[r2SCAN meta-GGA] Ba2Au7Ga12 (space group P-3): electron occupation of the 5p subshell per barium atom = 5.9, occupied Ba 5p band centre relative to EF = -13.60 eV, electron occupation of the 5d subshell per gold atom = 9.5, occupied Au 5d band centre relative to EF = -5.29 eV, electron occupation of the 4s subshell per gallium atom = 1.3, occupied Ga 4s band centre relative to EF = -6.03 eV
[r²SCAN+rVV10] a-Hf0.67Mg0.33OxNy (N/(N+O) = 0.13) (remark: a learned potential made the glass): dielectric constant (electronic part) = 4.35, ε(0) = 19.3
[r2SCAN meta-GGA] orthorhombic Ca5In2N4 (space group Cmce, orthorhombic), (100) slab, outermost layer Ca5In2N4, subsurface Ca5In2N4: direction-averaged surface stress (tensile positive) = 1.2 N/m
[r²SCAN+rVV10 shifted to the HSE06 gap] rhombohedral Ca2HgS6U (space group R3, rhombohedral): computed energy difference ΔE (absorption onset minus band gap) = 0.24 eV, direct absorption onset at α = 10 μm⁻¹ = 2.84 eV, coefficient of direct absorption for 589 nm light = 0.00 per μm, η_max of an ideal 0.5 μm thick solar cell (direct transitions only) = 9.6 %
[r²SCAN+U] tetragonal Cl2FFeK (space group P4/mmm, tetragonal): hole effective mass in the ab plane = 4.6 m_e
[r2SCAN meta-GGA] Li2Mg2Si4O11 (space group P-1), at 300 K: upper cut-off frequency enclosing 50% of the integrated spectral thermal conductivity κ(ω) = 55 cm^-1, upper cut-off frequency enclosing 90% of the integrated spectral thermal conductivity κ(ω) = 318 cm^-1
[r2SCAN meta-GGA] hexagonal GaPt2Y (space group P63/mmc, hexagonal): plasma frequency = 5.01 eV, RMS Fermi velocity = 6.10 ×10⁵ m/s, product of resistivity and mean free path = 13.2 ×10⁻¹⁶ Ω m², minimum plasma frequency = 4.33 eV, largest principal plasma frequency = 5.32 eV, best-axis ρλ = 12.3 ×10⁻¹⁶ Ω m²
[r2SCAN meta-GGA] tetragonal HgTh2 (space group I4/mcm, tetragonal) (remark: metallic, and in good metals electrons carry most of the heat): Pugh's ductility index (B/G) = 2.77, vl = 2.98 km s⁻¹, transverse sound velocity = 1.47 km s⁻¹, average sound velocity = 1.65 km s⁻¹, Debye temperature (ΘD) = 159 K, amorphous limit of the lattice thermal conductivity = 0.34 W m⁻¹ K⁻¹
[SevenNet-l3i5 (machine-learned potential)] trigonal Al2CdLaPt2 (space group P-3m1, trigonal): lowest ω_opt(Γ) (< 0 if imaginary) = 66.12 cm^-1
[B3LYP] Heusler MnRh2Sn (space group Fm-3m, cubic): enthalpy of formation = -0.69 eV/atom
[PBEsol+SOC] tetragonal Al3Ce2Pt4Zn (space group P-4m2, tetragonal): computed band gap = 0.00 eV
[r²SCAN+D4] orthorhombic AgCd2GaO4 (space group Pmn21, orthorhombic): enthalpy of formation = -1.29 eV/atom
[PET-OMat-S (machine-learned potential)] rhombohedral Hg2S2Te3Zn3 (space group R3m, rhombohedral), +1% (10-10) biaxial strain, out-of-plane dimension fixed: E_strain = 1.777 meV/atom, mean in-plane stress σ∥ (positive = tensile) = 0.991 GPa
[HSE06+BSE] cubic diamond (C): refractive index at λ = 589 nm from the Bethe–Salpeter equation = 2.521 [measured: refractive index = 2.419 (diamond, at 589 nm, yellow light)]
[AM05] Ag (space group Im-3m), at 2.5 GPa: computed band gap = 0.00 eV [measured: Ag (phase not stated) at ambient pressure: band gap = 0 eV (a metal, no gap)]
[r2SCAN meta-GGA] Sr2Bi2O5 (space group Ima2): average electron effective mass = 0.88 m_e